With revTPSS, we obtain for tetragonal Mn<sub>4</sub>CoGeB<sub>2</sub> in I4/mcm a net moment of 10.44 μB/formula unit.
Calculations on orthorhombic Eu<sub>3</sub>Zn<sub>4</sub>Si<sub>4</sub> in Immm with PBE+U (remark: another spin order may be lower) yield a net moment of 21.53 μB/formula unit.
With HSE06, we obtain for KAlTe2 in I4/mcm a net moment of 0.00 μB/formula unit.
With OFR2, we obtain for VS2 in Pa-3 (remark: another spin order may be lower) a net moment of 3.0 μB/formula unit.